Computed values

PBEsol predicts that ScBiO4 in Cmmm (remark: doubtful: two programs disagree under PBEsol) has an onset of strong absorption (10 per μm) of 2.160 eV and an extinction coefficient at 193 nm of 1.477.
HSE06 predicts that AlGa7C6 in Pm has an onset of strong absorption (10 per μm) of 3.274 eV, a reflectance at 589 nm of 27.69 %, a refractive index at 589 nm of 3.221, an extinction coefficient at 589 nm of 0.006, a refractive index at 193 nm of 2.564 and an extinction coefficient at 193 nm of 2.148.
HSE06 gives KInS2 in Pccn (on the lattice of AgInS2) (remark: doubtful: a control may not isolate what it is meant to, or may not be quite as described) an onset of strong absorption (10 per μm) of 3.635 eV, a reflectance at 589 nm of 16.02 %, a refractive index at 589 nm of 2.335, an extinction coefficient at 589 nm of 0.000, a refractive index at 193 nm of 2.245 and an extinction coefficient at 193 nm of 1.448.
r2SCAN gives Na3CrH6 in C2/m (-0.5% biaxial strain parallel to (001)) an onset of strong absorption (10 per μm) of 4.282 eV, a reflectance at 589 nm of 9.756 %, a refractive index at 589 nm of 1.908, an extinction coefficient at 589 nm of 0.000, a refractive index at 193 nm of 1.677 and an extinction coefficient at 193 nm of 0.959.
r2SCAN gives ScAl3N4 in Amm2 (C2 site ordering) an onset of strong absorption (10 per μm) of 4.519 eV, a reflectance at 589 nm of 15.56 %, a refractive index at 589 nm of 2.303, an extinction coefficient at 589 nm of 0.000, a refractive index at 193 nm of 2.313 and an extinction coefficient at 193 nm of 1.430.